DFT results

compound & symmetry & theory & volume per atom [Å3/atom] \\
\hline
LiSnP & P3m1 & vdW-DF-C09 & 22.5 \\